Simulation summary

Task: estimate the DFT-r2SCAN result for tetragonal MoW₇ (P4̄m2, no. 115).
Answer: volume of the conventional unit cell 129.3 Å³ and number of formula units Z 1

Task: estimate the DFT (LDA) result for dhcp Al (P6₃/mmc, no. 194).
Answer: conventional cell volume 63.64 Å³ and number of atoms in the cell 4

Q: What does r2SCAN+rVV10 give for NiAu5Ag2 (I4/mmm)?
A: The conventional cell volume (Z = 2) is 260.4 Å³.

Task: estimate the DFT-PBEsol result for rhombohedral O₂SSeSr₂ (R3m, no. 160).
Answer: cell volume V (hexagonal axes, 18 atoms) 382.6 Å³

Task: estimate the DFT-PBEsol result for monoclinic NbPd₄Ta (C2/m, no. 12).
Answer: volume of the unit cell 183.1 Å³, number of atoms in the cell 12 and volume per atom 15.26 Å³

Task: estimate the DFT-PBEsol result for Na2ThF6 (P-62m).
Answer: unit-cell volume 117.9 Å³, number of formula units Z 1 and volume per atom 13.10 Å³

Q: What does MACE-MPA-0 (machine-learned potential) give for orthorhombic BaGa₂InZn (F222, no. 22)?
A: The unit-cell volume is 489.6 Å³ and the number of formula units Z is 4.

Q: What does DFT-r2SCAN give for orthorhombic AsCoMn (Pnma, no. 62)?
A: The cell volume is 159.8 Å³ and the number of atoms in the cell is 12.

Task: estimate the MACE-MPA-0 (machine-learned potential) result for rhombohedral Fe₂O₃ (R3̄c, no. 167).
Answer: unit-cell volume (hexagonal axes) 327.4 Å³, number of formula units Z 6 and volume per atom 10.91 Å³

Q: What does DFT-r2SCAN give for orthorhombic Ge₂Hf₂IrSc (Cmcm, no. 63)?
A: The conventional cell volume (24 atoms) is 445.2 Å³ and the volume per atom is 18.55 Å³.

Task: estimate the revPBE+D3(BJ) result for wurtzite CdS (P6₃mc, no. 186).
Answer: unit-cell volume 99.87 Å³, number of atoms in the cell 4 and volume per atom 24.97 Å³

Q: What does DFT-PBE give for trigonal CdSbTeY (P3m1, no. 156)?
A: The cell volume V (Z = 1) is 132.3 Å³.

Q: What does DFT-PBEsol give for trigonal BaSn₂SrZn₂ (P3̄m1, no. 164)?
A: The unit cell volume is 172.1 Å³ and the number of atoms in the cell is 6.

Q: What does PET-OMat-S (machine-learned potential) give for monoclinic HfLuN₄Ti₂ (P2/m, no. 10)?
A: The volume of the unit cell (8 atoms) is 87.96 Å³.

Task: estimate the DFT-r2SCAN result for tetragonal Mn₄Nd₆O₇P₄ (P4̄m2, no. 115).
Answer: unit cell volume (Z = 1) 368.6 Å³

Q: What does DFT-PBE give for Al3B5N8 (C2)?
A: The volume of the conventional unit cell (32 atoms) is 286.5 Å³.

Q: What does PET-OMat-S+D3(BJ) (machine-learned potential) give for rhombohedral SSeZn₂ (R3m, no. 160)?
A: The cell volume V (hexagonal axes, 12 atoms) is 252.3 Å³.

Task: estimate the PBE+D3(BJ) result for rhombohedral Ga₂SeTe₂ (R3̄m, no. 166).
Answer: cell volume (hexagonal axes) 363.8 Å³ and number of atoms in the cell 15

Q: What does DFT-r2SCAN give for tetragonal FeSn₄ (P4/mmm, no. 123)?
A: The cell volume V is 120.9 Å³ and the number of formula units Z is 1.

Task: estimate the DFT-r2SCAN result for monoclinic O₄TaTb (P2/c, no. 13).
Answer: unit cell volume 148.2 Å³ and number of atoms in the cell 12

Q: What does PBE+D3(BJ) give for trigonal GePtS₂Se₂ (P3m1, no. 156)?
A: The cell volume V is 241.1 Å³ and the number of formula units Z is 2.

Task: estimate the HSE06+D3 result for tetragonal GaHg₂LiS₄ (I4̄2m, no. 121).
Answer: cell volume 350.2 Å³, number of formula units Z 2 and volume per atom 21.89 Å³

Task: estimate the PBE+U result for monoclinic MnNaO₈Sn₃ (Cm, no. 8).
Answer: cell volume (26 atoms) 357.5 Å³

Task: estimate the r2SCAN+rVV10 result for cubic N₃Nd₂ (I4̄3d, no. 220).
Answer: cell volume (Z = 8) 558.8 Å³ and volume per atom 13.97 Å³

Task: estimate the DFT-PBEsol result for tetragonal Al₄CoLa₂Ru₃ (P4̄m2, no. 115).
Answer: volume of the conventional unit cell (Z = 1) 182.8 Å³

Task: estimate the WC result for trigonal As₂Mg₂Zn (P3m1, no. 156).
Answer: unit cell volume (5 atoms) 99.91 Å³

Q: What does PET-OMat-S (machine-learned potential) give for PrRu3C2 (P6/mmm)?
A: The unit cell volume is 78.23 Å³ and the number of formula units Z is 1.

Task: estimate the DFT-r2SCAN result for monoclinic N₄NbTa₃ (C2, no. 5).
Answer: unit cell volume (16 atoms) 173.3 Å³

Q: What does r2SCAN+rVV10 give for monoclinic Mg₆O₆S (P2, no. 3)?
A: The unit cell volume (Z = 3) is 413.0 Å³ and the volume per atom is 10.59 Å³.

Task: estimate the r2SCAN+U result for monoclinic FeLa₂O₅ (P2₁/m, no. 11).
Answer: volume of the conventional unit cell (16 atoms) 243.0 Å³

Task: estimate the PET-OMat-S (machine-learned potential) result for orthorhombic CGe₄Si₅ (Imm2, no. 44).
Answer: volume of the unit cell (20 atoms) 380.9 Å³

Task: estimate the DFT-r2SCAN result for tetragonal Lu₅Pd₄ (I4/mmm, no. 139).
Answer: volume of the conventional unit cell (Z = 2) 381.4 Å³